DFT results

1. ordered CrTiHf0.5Zr0.5N3 (space group C2, No. 5): MACE-MPA-0 (machine-learned potential) cell volume V (24 atoms) 242.5 Å³, volume per atom 10.11 Å³
2. MgIn2Se4 (space group P-42m, No. 111): PET-OMat-S (machine-learned potential) cell volume V (Z = 1) 207.1 Å³